Calculations on BeGeF4 (R3) with HSE06+D3 yield a unit cell volume (hexagonal axes) of 258.7 Å³ and a number of atoms in the cell of 18.